First-principles data

TaPdCu in P6̄m2, no. 187 | r2SCAN | formation enthalpy: -0.2 eV per atom
Mn5Pd in P-3m1 | PET-OMat-S (machine-learned potential) | volume: 12 A^3/atom
CaTlO₆Br in P312, no. 149, using the CaTlO₆I cell parameters | PBEsol | lowest optical phonon frequency at Γ (imaginary shown as negative): 55.47 1/cm
hexagonal MgB₂ | LDA | lowest optical phonon frequency at Γ (imaginary shown as negative): 347.4 1/cm